First-principles data

Q: What does PET-OMat-S (machine-learned potential) give for Mn2B2Al MAB phase?
A: The conventional cell volume is 90.43 Å³ and the number of atoms in the cell is 10.

Task: estimate the HSEsol result for Cs2SnI2Cl2 in Pbam.
Answer: conventional cell volume (Z = 2) 589.7 Å³ and volume per atom 42.12 Å³

Task: estimate the PBEsol0 result for trigonal BaZrAs2O8 in P-3m1, No. 164.
Answer: conventional cell volume 191.1 Å³ and number of atoms in the cell 12

Q: What does DFT-LDA give for Al6P2NAs3 in P31m?
A: The conventional cell volume (Z = 1) is 227.3 Å³ and the volume per atom is 18.94 Å³.

Q: What does HSE06+D3 give for trigonal AlAsSiSe in P3m1, No. 156?
A: The conventional cell volume is 97.18 Å³ and the number of atoms in the cell is 4.

Task: estimate the DFT (PBEsol) result for monoclinic MnZnS2 in Cm, No. 8.
Answer: conventional cell volume (8 atoms) 156.2 Å³ and volume per atom 19.53 Å³

Q: What does r2SCAN meta-GGA give for HfFeP in Pnma?
A: The conventional cell volume (Z = 4) is 168.6 Å³.

Q: What does r2SCAN meta-GGA give for TlFe3Te3 in P21/m?
A: The conventional cell volume is 341.5 Å³, the number of formula units Z is 2 and the volume per atom is 24.39 Å³.

Q: What does r2SCAN meta-GGA give for orthorhombic Ca2MgPAs in Cmc2_1, No. 36?
A: The conventional cell volume is 491.1 Å³ and the number of formula units Z is 4.

Task: estimate the r2SCAN meta-GGA result for monoclinic BaLa2Hf6N9 in C2/m, No. 12.
Answer: conventional cell volume (36 atoms) 491.8 Å³ and volume per atom 13.66 Å³

Task: estimate the DFT (PBE) result for alpha-cristobalite-like CO2.
Answer: conventional cell volume (Z = 4) 93.48 Å³ and volume per atom 7.790 Å³

Q: What does DFT (PBE) give for rhombohedral ordered AlAs0.5Sb0.5 in R3m, No. 160?
A: The conventional cell volume (hexagonal axes) is 321.0 Å³, the number of atoms in the cell is 12 and the volume per atom is 26.75 Å³.

Task: estimate the PBE+U result for orthorhombic RbGd2CuS4 in Cmcm, No. 63.
Answer: conventional cell volume (Z = 4) 779.5 Å³ and volume per atom 24.36 Å³

Task: estimate the HSE06 hybrid DFT result for tetragonal SrRuRhAs2 in I-4m2, No. 119.
Answer: conventional cell volume 197.7 Å³ and number of atoms in the cell 10

Q: What does r²SCAN+U give for orthorhombic ZnTiO3 in Imma, No. 74?
A: The conventional cell volume is 891.2 Å³, the number of atoms in the cell is 80 and the volume per atom is 11.14 Å³.

Task: estimate the HSE06 hybrid DFT result for tetragonal TiRh2Cu in P4/mmm, No. 123.
Answer: conventional cell volume (4 atoms) 53.53 Å³ and volume per atom 13.38 Å³

Task: estimate the r2SCAN meta-GGA result for orthorhombic Ag6Au5Sn in Immm, No. 71.
Answer: conventional cell volume (Z = 2) 428.4 Å³

Q: What does r2SCAN meta-GGA give for tetragonal LaNiGe3 in I4mm, No. 107?
A: The conventional cell volume (Z = 2) is 187.9 Å³ and the volume per atom is 18.79 Å³.

Task: estimate the DFT (PBE) result for orthorhombic ordered Hf0.5Ti0.5 in Cmmm, No. 65.
Answer: conventional cell volume 79.76 Å³ and number of atoms in the cell 4

Q: What does HISS give for trigonal SbGa3N2As2 in P3m1, No. 156 (remark: doubtful: this method may have relaxed the cell to another structure than the given one)?
A: The conventional cell volume is 138.5 Å³ and the number of formula units Z is 1.

Task: estimate the CHGNet 0.3.0 (machine-learned potential) result for monoclinic Pt3Si in C2/m, No. 12.
Answer: conventional cell volume 244.5 Å³ and number of formula units Z 4

Q: What does r2SCAN meta-GGA give for monoclinic Nb3Te4 in C2/m, No. 12?
A: The conventional cell volume is 348.3 Å³ and the number of formula units Z is 2.

Task: estimate the r²SCAN+rVV10 result for tetragonal KF2 in I4/mmm, No. 139.
Answer: conventional cell volume (12 atoms) 201.4 Å³

Q: What does r²SCAN+rVV10 give for orthorhombic In2Sn2S5 in Pmc2_1, No. 26?
A: The conventional cell volume is 852.1 Å³ and the number of formula units Z is 4.